Simulation summary

According to r2SCAN+rVV10, RbLiHgBr4 (P21/m) has a b-axis hole effective mass of 0.46 m_0, a valence-band hole effective mass at an angle of 4° to the reciprocal axis a* of 5.4 m_0 and a m_h* (4° from c) of 27 m_0. At the r2SCAN+rVV10 level, Al4SnTe7 (Pmn2_1, no. 31) shows a m*_h,∥c of 1.1 m_0, a hole effective mass along the a axis of 1.1 m_0 and a b-axis hole effective mass of 13 m_0. According to r2SCAN+U, Sr5Fe4MoO15 (C2/m, no. 12) has a valence-band hole effective mass at an angle of 4° to a of 0.47 m_0, a b-axis hole effective mass of 1.2 m_0 and a hole effective mass at 4° from the normal to the ab plane of 3.1 m_0. According to r2SCAN+rVV10, C16H15BrN2O2 (Cc, no. 9) has a valence-band hole effective mass at an angle of 10° to a of 1.0 m_0 and a hole effective mass at 10° from the normal to the ab plane of 5.0 m_0.